First-principles data

BrCl4I3 (Pm, no. 6) was studied in rVV10 (remark: doubtful), where its me* equals 2.47 m_0.

The (0001) facet of La2MgO6V (R-3, no. 148) (terminated by Mg over LaO3, from the bulk band edges) was studied in r2SCAN+U, where its valence band maximum below the vacuum level equals 2.37 eV.

Ca2V3O8 (P63) was studied in r2SCAN+U, where its principal component of the electric field gradient at the vanadium site equals 1.84 ×10²¹ V/m², its V quadrupolar asymmetry parameter ηQ equals 0.67, its V quadrupolar coupling constant CQ (absolute value) equals 2.31 MHz and its highest nuclear quadrupole resonance frequency of vanadium equals 0.472 MHz.

Within Stillinger-Weber (force field), ordered Hg0.375Zn0.625S0.75Te0.25 (P3m1, no. 156) is found to have a Hill shear modulus of 30.87 GPa, a VRH Young's modulus of 83.03 GPa, an elastic modulus C11 of 148.7 GPa, an elastic modulus C12 of 76.76 GPa, an elastic modulus C13 of 59.88 GPa and an elastic modulus C33 of 121.2 GPa.

Within PET-OMat-S (machine-learned potential), SrLa (P-6m2) is found to have an elastic modulus C44 of 7.89 GPa, a νH of 0.297, a polycrystalline longitudinal sound velocity of 2.529 km/s, a polycrystalline transverse sound velocity of 1.358 km/s and a Debye characteristic temperature from elastic data of 127.5 K.

Within HSE06 + spin-orbit coupling, BeSb2Si (I-42d, no. 122) is found to have an undoped thermopower S at 600 K with relaxation time inversely proportional to the DOS of 222 μV/K and an undoped thermopower S at 900 K with relaxation time inversely proportional to the DOS of 167 μV/K.

BaAu2 (P6/mmm) was studied in r²SCAN, where its median phonon energy weighted by contribution to the resistivity at 77 K equals 5.4 meV.

Within r²SCAN, CuS4ScZr (Imma, no. 74) (temp. 600 K) is found to have an a-axis κph within one 100 nm crystallite of 1.8 W/(m·K), a lattice thermal conductivity along the b axis within a single 100 nm grain of 1.7 W/(m·K) and a κL along c in a single 100 nm grain of 1.6 W/(m·K).